Computed values

MgSc$_2$SnO$_6$ (R3), mobile electrons by r2SCAN with spin–orbit coupling -> absolute Seebeck coefficient S(T = 300 K) at doping level N = 1e+18 cm⁻³ -424 μV/K, absolute Seebeck coefficient S(T = 300 K) at doping level N = 1e+19 cm⁻³ -232 μV/K, absolute Seebeck coefficient S(T = 300 K) at doping level N = 1e+20 cm⁻³ -80 μV/K, absolute Seebeck coefficient S(T = 300 K) at doping level N = 1e+21 cm⁻³ -19 μV/K
K3ReO2(CN)4 (P-1), holes by r2SCAN with spin–orbit coupling (remark: The holes are so heavy that they may hop rather than move in bands, which the calculation assumes) -> absolute Seebeck coefficient S(T = 300 K) at doping level N = 1e+18 cm⁻³ 774 μV/K, absolute Seebeck coefficient S(T = 300 K) at doping level N = 1e+19 cm⁻³ 575 μV/K, absolute Seebeck coefficient S(T = 300 K) at doping level N = 1e+20 cm⁻³ 376 μV/K, absolute Seebeck coefficient S(T = 300 K) at doping level N = 1e+21 cm⁻³ 170 μV/K
BaZrO$_3$ (Imma), p-type carriers by r2SCAN with spin–orbit coupling -> absolute Seebeck coefficient S(T = 300 K) at doping level N = 1e+18 cm⁻³ 748 μV/K, absolute Seebeck coefficient S(T = 300 K) at doping level N = 1e+19 cm⁻³ 550 μV/K, absolute Seebeck coefficient S(T = 300 K) at doping level N = 1e+20 cm⁻³ 353 μV/K, absolute Seebeck coefficient S(T = 300 K) at doping level N = 1e+21 cm⁻³ 164 μV/K
Zn$_3$TeSe$_2$ (Cc), p-type carriers by HSE06 with spin–orbit coupling -> absolute Seebeck coefficient S(T = 300 K) at doping level N = 1e+18 cm⁻³ 448 μV/K, absolute Seebeck coefficient S(T = 300 K) at doping level N = 1e+19 cm⁻³ 262 μV/K, absolute Seebeck coefficient S(T = 300 K) at doping level N = 1e+20 cm⁻³ 121 μV/K, absolute Seebeck coefficient S(T = 300 K) at doping level N = 1e+21 cm⁻³ 40 μV/K
WMo$_2$Se$_6$ (P3m1), p-type carriers by HSE06 with spin–orbit coupling -> absolute Seebeck coefficient S(T = 300 K) at doping level N = 1e+18 cm⁻³ 416 μV/K, absolute Seebeck coefficient S(T = 300 K) at doping level N = 1e+19 cm⁻³ 220 μV/K, absolute Seebeck coefficient S(T = 300 K) at doping level N = 1e+20 cm⁻³ 73 μV/K, absolute Seebeck coefficient S(T = 300 K) at doping level N = 1e+21 cm⁻³ 37 μV/K
α-cristobalite GaPO$_4$, mobile electrons by r2SCAN with spin–orbit coupling -> absolute Seebeck coefficient S(T = 300 K) at doping level N = 1e+18 cm⁻³ -411 μV/K, absolute Seebeck coefficient S(T = 300 K) at doping level N = 1e+19 cm⁻³ -220 μV/K, absolute Seebeck coefficient S(T = 300 K) at doping level N = 1e+20 cm⁻³ -72 μV/K
barite-type BaBeF$_4$, mobile electrons by HSE06 with spin–orbit coupling -> absolute Seebeck coefficient S(T = 300 K) at doping level N = 1e+18 cm⁻³ -410 μV/K, absolute Seebeck coefficient S(T = 300 K) at doping level N = 1e+19 cm⁻³ -219 μV/K, absolute Seebeck coefficient S(T = 300 K) at doping level N = 1e+20 cm⁻³ -72 μV/K
ordered Ba$_{1.5}$Sr$_{0.5}$YSbO$_6$ (R3), mobile electrons by r2SCAN with spin–orbit coupling -> absolute Seebeck coefficient S(T = 300 K) at doping level N = 1e+18 cm⁻³ -390 μV/K, absolute Seebeck coefficient S(T = 300 K) at doping level N = 1e+19 cm⁻³ -202 μV/K, absolute Seebeck coefficient S(T = 300 K) at doping level N = 1e+20 cm⁻³ -88 μV/K, absolute Seebeck coefficient S(T = 300 K) at doping level N = 1e+21 cm⁻³ -43 μV/K
Tb$_2$O$_2$Te (I4/mmm), mobile electrons by DFT-HSE06 -> absolute Seebeck coefficient S(T = 300 K) at doping level N = 1e+18 cm⁻³ -628 μV/K, absolute Seebeck coefficient S(T = 300 K) at doping level N = 1e+19 cm⁻³ -430 μV/K, absolute Seebeck coefficient S(T = 300 K) at doping level N = 1e+20 cm⁻³ -232 μV/K, absolute Seebeck coefficient S(T = 300 K) at doping level N = 1e+21 cm⁻³ -52 μV/K
Cu2GaBSe4 (I-4), electrons by HSE06 with spin–orbit coupling -> absolute Seebeck coefficient S(T = 300 K) at doping level N = 1e+18 cm⁻³ -258 μV/K, absolute Seebeck coefficient S(T = 300 K) at doping level N = 1e+19 cm⁻³ -98 μV/K, absolute Seebeck coefficient S(T = 300 K) at doping level N = 1e+20 cm⁻³ -59 μV/K
Hg$_3$SeS$_2$ (Cmc2$_1$), mobile electrons by HSE06 with spin–orbit coupling -> absolute Seebeck coefficient S(T = 300 K) at doping level N = 1e+18 cm⁻³ -103 μV/K, absolute Seebeck coefficient S(T = 300 K) at doping level N = 1e+19 cm⁻³ -39 μV/K
LiNbWO6 (P-421m), electrons by HSE06 with spin–orbit coupling -> absolute Seebeck coefficient S(T = 300 K) at doping level N = 1e+18 cm⁻³ -729 μV/K, absolute Seebeck coefficient S(T = 300 K) at doping level N = 1e+19 cm⁻³ -531 μV/K, absolute Seebeck coefficient S(T = 300 K) at doping level N = 1e+20 cm⁻³ -338 μV/K, absolute Seebeck coefficient S(T = 300 K) at doping level N = 1e+21 cm⁻³ -164 μV/K
Sr$_4$MgRe$_2$O$_{12}$ (R-3m), p-type carriers by HSE06 with spin–orbit coupling -> absolute Seebeck coefficient S(T = 300 K) at doping level N = 1e+18 cm⁻³ 756 μV/K, absolute Seebeck coefficient S(T = 300 K) at doping level N = 1e+19 cm⁻³ 558 μV/K, absolute Seebeck coefficient S(T = 300 K) at doping level N = 1e+20 cm⁻³ 362 μV/K, absolute Seebeck coefficient S(T = 300 K) at doping level N = 1e+21 cm⁻³ 178 μV/K
Li$_2$Ti$_6$O$_{13}$ (C2/m), p-type carriers by HSE06 with spin–orbit coupling (remark: The holes are so heavy that they may hop rather than move in bands, which the calculation assumes) -> absolute Seebeck coefficient S(T = 300 K) at doping level N = 1e+18 cm⁻³ 772 μV/K, absolute Seebeck coefficient S(T = 300 K) at doping level N = 1e+19 cm⁻³ 574 μV/K, absolute Seebeck coefficient S(T = 300 K) at doping level N = 1e+20 cm⁻³ 375 μV/K, absolute Seebeck coefficient S(T = 300 K) at doping level N = 1e+21 cm⁻³ 178 μV/K
Ba$_3$Ga$_4$O$_9$ (P-1), p-type carriers by HSE06 with spin–orbit coupling (remark: The holes are so heavy that they may hop rather than move in bands, which the calculation assumes) -> absolute Seebeck coefficient S(T = 300 K) at doping level N = 1e+18 cm⁻³ 727 μV/K, absolute Seebeck coefficient S(T = 300 K) at doping level N = 1e+19 cm⁻³ 528 μV/K, absolute Seebeck coefficient S(T = 300 K) at doping level N = 1e+20 cm⁻³ 330 μV/K, absolute Seebeck coefficient S(T = 300 K) at doping level N = 1e+21 cm⁻³ 137 μV/K
Rb$_2$KRhF$_6$ (Fm-3m), mobile electrons by HSE06 with spin–orbit coupling -> absolute Seebeck coefficient S(T = 300 K) at doping level N = 1e+18 cm⁻³ -721 μV/K, absolute Seebeck coefficient S(T = 300 K) at doping level N = 1e+19 cm⁻³ -523 μV/K, absolute Seebeck coefficient S(T = 300 K) at doping level N = 1e+20 cm⁻³ -326 μV/K, absolute Seebeck coefficient S(T = 300 K) at doping level N = 1e+21 cm⁻³ -136 μV/K